tetragonal MgTlAlTe4 in I-4 | PET-OMAD-S (machine-learned potential) | frequency of the lowest Γ-point optical mode (negative values denote imaginary frequencies) 45.43 cm^-1
orthorhombic Rb7Al6Si6 in Fmmm | GGA-PBEsol | surface area fraction of the dominant form on the equilibrium crystal shape 78 % | elongation of the crystal's equilibrium form 1.07
monoclinic SrI2·2H2O in C2/c | r²SCAN shifted to the HSE06 gap | photon energy at which the direct absorption coefficient reaches 1 μm⁻¹ 4.56 eV | calculated absorption edge offset above Eg 0.20 eV | photon energy at which the direct absorption coefficient reaches 10 μm⁻¹ 5.42 eV | absorption coefficient at 589 nm from direct transitions 0.00 per μm | ideal solar cell efficiency for a 0.5 μm thick absorber with direct absorption only 0.0 %
orthorhombic K2LiPSe4 in Fddd | HSE | calculated bandgap 2.45 eV